DFT results

Crystal & Space group & Case & Functional & Result \\
\hline
triclinic LiSrAl3N4 (lithium strontium aluminum nitride) & P-1, triclinic & hole transport & r2SCAN + spin-orbit coupling & highest power factor normalised by the relaxation time at 300 K 7.9 ×10¹⁰ W/(m K² s); highest power factor normalised by the relaxation time at 600 K 14 ×10¹⁰ W/(m K² s); highest power factor normalised by the relaxation time at 900 K 18 ×10¹⁰ W/(m K² s) \\
WSTe/palladium disulfide heterobilayer & - & - & r2SCAN+rVV10 & binding energy Eb 17.05 meV/Å²; interlayer distance 3.494 Å; interface dipole barrier -0.08 eV \\
orthorhombic CaFe4O6 (calcium iron oxide) & Cmcm, orthorhombic & - & r2SCAN+U & electron mass parallel to the a-axis 5.1 mₑ; electron effective mass along [001] 44 mₑ \\
orthorhombic MgLiVO4 (magnesium lithium vanadium oxide) & Cmcm, orthorhombic & at 5 GPa & DFT (r2SCAN) & softest optical mode frequency at q = 0 (negative if unstable) 113.3 1/cm \\